Simulation summary

FeGeSi30 (P1), 57Fe Mössbauer spectrum
functional: DFT-r2SCAN
isomer shift against α-iron (Fe): -0.22 mm/s
quadrupole splitting (Fe): 0.08 mm/s
field gradient Vzz (Fe): 0.46 ×10²¹ V/m²
field gradient's asymmetry (Fe): 0.78

C₁₂H₈FeN₄S₂ (C2/c, #15), 57Fe Mössbauer parameters
functional: r²SCAN+rVV10
isomer shift against α-iron (Fe): 0.40 mm/s
quadrupole splitting (Fe): 1.01 mm/s
field gradient Vzz (Fe): 6.03 ×10²¹ V/m²
field gradient's asymmetry (Fe): 0.19